DFT results

crystal, space group, case, theory, result
Al₄SnSiTe₂, "I-4, No. 82", "+2% biaxial strain in (001), no Poisson relaxation", rev-vdW-DF2, calculated electronic band gap 0.96 eV
HfSnSSe3, P3m1, at 2 GPa, GLLB-SC, calculated minimum vertical band gap 1.815 eV
YLa2O4Cl, P4/mmm, -, GGA-PBEsol, calculated electronic band gap 2.59 eV
Pt₄Au, "I4/m, No. 87", -, r²SCAN, atomic volume 15.7 Å³ per atom
Pt₃Al₅, "C2/m, No. 12", -, r²SCAN, atomic volume 15.0 Å³ per atom
Mg2HfZrRh4, P4/mmm, -, r²SCAN, stiffness coefficient c11 267 GPa; stiffness coefficient c12 115 GPa; stiffness coefficient c13 120 GPa; stiffness coefficient c33 261 GPa; stiffness coefficient c44 76.0 GPa; stiffness coefficient c66 74.9 GPa
Zn₃Te₂Se, "Cc, No. 9", H interstitial (Hᵢ), r2SCAN+rVV10 with HSE06 band edges, ε(+1/-1) − Ev 1.04 eV; Ec − ε(+1/-1) 1.18 eV
SrCo₂(AsO₄)₂, "P-1, No. 2", -, r2SCAN+U, strontium electric field gradient (Vzz) -7.27 ×10²¹ V/m²; strontium electric field gradient (EFG) asymmetry parameter 0.97; absolute value of the nuclear quadrupole coupling constant of strontium 53.6 MHz; highest-frequency Sr NQR line 8.22 MHz
Ti₆In₂C, "Fm-3m, No. 225", -, r²SCAN, calculated density 5.87 g/cm^3
Co₄P₃S, "Pm, No. 6", -, r2SCAN+rVV10, maximum local magnetic moment 0.83 μB; μ_0M_s 0.25 T; modulus of the electron spin polarization P(EF) 34 %; energy of the lowest non-ferromagnetic order relative to the ferromagnetic state 28 meV per magnetic atom
SrSnVO₅, "C2/c, No. 15", -, r2SCAN+U, AFM–PM transition temperature TN 8.6 K; magnetic transition temperature from mean-field theory (MFT) 18 K; Weiss constant θ -16 K; energy span of the magnon dispersion 10 meV; maximum magnon velocity 5.2 km s⁻¹; minimum spin-wave velocity 0.38 km s⁻¹
ErV₂Ga₄, "I4/mmm, No. 139", -, r²SCAN, unscreened Drude plasma energy 2.65 eV; lowest of the three principal unscreened plasma energies 2.11 eV; lowest plasmon energy ħω_pl 15.50 eV; fraction of incident sunlight absorbed by an opaque specimen 48 %; T_lum (film thickness 10 nm) 18 %; hyperbolic bandwidth 0.00 eV